{"compound": "xenotime-type DyAsO4", "system": "Ge(As) defect", "method": "r2SCAN+rVV10, against HSE06's band edges", "remark": "4f levels left out", "ionization energy of the deepest defect level, measured from the nearer band edge [eV]": 1.71, "E_A − E_V of the dopant [eV]": 1.71}
{"compound": "Sc2MgSi2", "space_group": "#127", "system": "(110) surface plane, top layer half a plane of Mg, then Sc", "method": "DFT (r2SCAN)", "isotropic part of the surface stress tensor (positive for tension) [N/m]": 1.2}
{"compound": "Y2Se3", "space_group": "#70", "system": "Zr(Y) defect, Wyckoff site 16g, x = 0.12, y = 0.12, z = 0.04", "method": "r2SCAN+rVV10 with HSE06 band edges", "remark": "further charges may be stable", "number of unpaired electrons in the +1 charge state": 0.00, "number of unpaired electrons in the 0 charge state": 1}
{"compound": "Bi (0001) on a TiN (110) (rock salt structure) substrate", "method": "r2SCAN+rVV10", "interfacial cleavage energy [J m⁻²]": 1.11, "adhesion work (no more than twice the surface energy of the metal) [J m⁻²]": 0.62, "θ_c [degrees]": 0, "equilibrium interfacial distance d_0 [Å]": 2.64}
{"compound": "NaPr2OsO6", "space_group": "#14", "method": "DFT (r2SCAN)", "remark": "without LO-TO splitting", "highest optical phonon frequency at Γ [cm^-1]": 704}
{"compound": "Cs4ZnSe3", "space_group": "#11", "system": "(001) surface plane", "method": "DFT (r2SCAN)", "surface ionization potential [eV]": 2.67}
{"compound": "RbLiPtBr6", "space_group": "P312", "method": "r2SCAN+rVV10", "ΔE_hull [meV/atom]": 83, "cohesive energy [eV per atom]": 2.95, "D_calc [g/cm^3]": 4.36, "formation energy per atom including spin-orbit coupling [eV per atom]": -1.002}
{"compound": "KNaLiI3", "space_group": "#11", "method": "r2SCAN+rVV10", "EFG V_zz (K) [×10²¹ V/m²]": 0.90, "EFG asymmetry (K)": 0.13, "K quadrupolar coupling constant C_Q (absolute value) [MHz]": 1.31, "position of the highest-frequency peak in the potassium NQR spectrum [MHz]": 0.659, "EFG V_zz (Na) [×10²¹ V/m²]": 0.25, "EFG asymmetry (Na)": 0.27}
{"compound": "ScPd5As", "space_group": "#123", "method": "DFT (r2SCAN)", "shear elastic modulus [GPa]": 61, "Young modulus [GPa]": 163}
{"compound": "Tm", "space_group": "#225", "method": "DFT (r2SCAN)", "bulk modulus K [GPa]": 41, "experiment": "Tm (P63/mmc): bulk modulus = 45 GPa (293 K, adiabatic)"}
{"compound": "MoRu4Al3", "space_group": "#139", "system": "(100) surface plane, 4.2 Å thick film", "method": "hybrid DFT (HSE06)", "average DOS within approximately ±0.2 eV of the Fermi level [states/eV per atom]": 0.530}
{"compound": "Cu7GaAl6O14", "space_group": "#148", "method": "HSEsol", "calculated electronic band gap [eV]": 3.46}